formula & space group & functional & constant-volume heat capacity at 50 K [J/(mol K)] & constant-volume heat capacity at 100 K [J/(mol K)] & constant-volume heat capacity at 200 K [J/(mol K)] & constant-volume heat capacity at 298 K [J/(mol K)] & constant-volume heat capacity at 600 K [J/(mol K)] & constant-volume heat capacity at 1000 K [J/(mol K)] \\
\hline
Cr5B3 & I4/mcm & DFT (r2SCAN) & 7.2 & 45.6 & 112.0 & 146.4 & 183.2 & 193.6 \\
Ba$_2$VO$_3$F & Pmmn, no. 59 & r²SCAN+U & 35.0 & 81.2 & 129.5 & 149.8 & 167.3 & 172.2 \\